DFT results

Task: estimate the r2SCAN result for the 119Sn nuclear gamma resonance (NGR) spectrum of Ba2Ag3ZnSn4 (P-4m2).
Answer: site-averaged isomer shift δIS (CaSnO3 or SnO2 reference) 2.11 mm/s

Task: estimate the r2SCAN+rVV10 result for C8H18Cu2I2N2 (P21/c).
Answer: hull distance 133 meV per atom, atomization energy per atom 4.04 eV atom⁻¹, density 2.57 g/cc and DFT+SOC formation energy -0.153 eV atom⁻¹